DFT (PBEsol) predicts that AlCo (P-6m2) has a volume of the conventional unit cell of 23.78 Å³ and a number of formula units Z of 1.